Calculated properties

crystal; space group; system; theory; result; experiment
rhombohedral Ca₃La₄O₉; R32; -; PBEsol; heat of formation -3.12 eV atom⁻¹; -
trigonal Ti₂NbC₂N(011̄2); P3̄m1; -; r²SCAN; surface formation energy 1.61 J/m²; -
hexagonal magnesium monosulfide; P6₃mc; -; r²SCAN; "electronic dielectric constant 3.76; lattice contribution to the static dielectric constant 2.51; index of refraction (n) 1.94; birefringence 0.007; normal-incidence reflectance below the band gap 0.102; α_e 5.19 Å³ per formula unit"; "MgS (Fm-3m): refractive index = 2.268 (at 589 nm, 298 K); MgS (rock-salt, Fm-3m): electronic permittivity = 5.11"
Cs4AsI; R-3m; -; PBEsol; mean atomic volume 55.9 Å3/atom; -
rhombohedral Ni₂FeRhO₆; R3; at T = 300 K; r2SCAN+U; "cubic anharmonic force as a percentage of the harmonic force at classical thermal displacements 16; Γ_4ph as a percentage of Γ_total for heat-carrying phonons 3; wave-like tunneling share of κ_L in percent 2"; -
orthorhombic LaPb₂; Cmmm; -; vdW-DF2; density of states within about 0.2 eV of the Fermi energy 0.560 states/eV per atom; -
tetragonal V₄Mn₃Rh; P4/mmm; -; r²SCAN; "ε″ (interband, 3 eV) 18; ε″ (interband, 5 eV) 10"; -
trigonal In₂AlN₃; P3m1; [0001] axis strained uniaxially by -1.5%; N12; "strain energy per atom 2.729 meV/atom; uniaxial stress σ (positive in tension) -4.156 GPa"; -